Computed values

crystal  system  theory  PM-phase bandgap Eg in the DMFT calculation of optical spectra [eV]  reflectivity at 5000 nm (DMFT) [%]  optical absorption coefficient α at λ = 5000 nm (DMFT) [per μm]  optical spectral weight ratio SW_DMFT/SW_band (0.5 eV cutoff) [%]  DMFT solar absorptance of a flat metal surface [%]  visible light transmittance of a 10 nm metal film (DMFT) [%]
CuAu-I-type MnPd  u: 8.0, j: 1.1, double counting: fixed, bands: r2scan, kelvin: 600, wavelength: 5000  r2SCAN+DMFT at 600 K with U = 8 eV, J = 1.1 eV and a fixed double counting  0.0  86  30.2  41  37  17